Simulation summary

| formula | space group | theory | r2SCAN gap without the coupling [eV] |
|---|---|---|---|
| orthorhombic YLaSe3 | Pnma | DFT (r2SCAN) | 0.88 |
| trigonal NbTaBaS6 | P3 | DFT (r2SCAN) | 1.29 |
| C22H36CdN6O10S4 | P-1 | DFT (r2SCAN) | 2.89 |
| triclinic C20H10O4 | P-1 | DFT (r2SCAN) | 1.91 |
| triclinic Mo2K2O7 | P-1 | DFT (r2SCAN) | 3.81 |
| C10H15NO2S | P21 | DFT (r2SCAN) | 3.53 |
| monoclinic GaNa2K3Br6 | C2/m | DFT (r2SCAN) | 3.76 |
| monoclinic C10H16N6O6 | P2_1/c | DFT (r2SCAN) | 4.04 |
| orthorhombic AlSr3P3 | Cmce | DFT (r2SCAN) | 1.43 |
| cubic GeF3 | Fm-3m | DFT (r2SCAN) | 4.28 |
| K2CdCr2O8·2H2O | P-1 | DFT (r2SCAN) | 3.01 |
| Rb3LiMg2Cl8 | P-3m1 | DFT (r2SCAN) | 5.79 |
| monoclinic TiYCsSe4 | P2_1/m | DFT (r2SCAN) | 1.95 |
| cubic W5Sr3N12 | Ia-3d | DFT (r2SCAN) | 1.19 |
| orthorhombic Ca3SrS4 | Cmmm | DFT (r2SCAN) | 2.81 |
| orthorhombic La3SbO7 | Cmcm | DFT (r2SCAN) | 3.65 |